PET-MAD-S 1.6 (machine-learned potential) predicts that tetragonal La2Pd3IrSn4 (space group P4mm) has a conventional cell volume (Z = 1) of 225.2 Å³ and a volume per atom of 22.52 Å³.